With r2SCAN+rVV10, we obtain for tetragonal Pd4Pt5 (space group I4/mmm) a B0 of 241 GPa. With HSE06 + spin-orbit coupling, we obtain for orthorhombic Ca2MgBiSb (space group Cmc2_1) a 300 K thermoelectric power (TEP) without doping of 94 μV K⁻¹ and a 900 K thermoelectric power (TEP) without doping of -21 μV K⁻¹. Calculations on pyrite-type RuO2 with PBEsol yield a B0 of 314 GPa. As measured, it has a bulk modulus of 399 GPa (cubic Pa-3). Calculations on orthorhombic Ca4Ga3Sn (space group Pmm2) with r2SCAN yield a R(450 nm) of 40 %, a R(550 nm) of 48 %, a R(633 nm) of 47 % and a R(650 nm) of 45 %.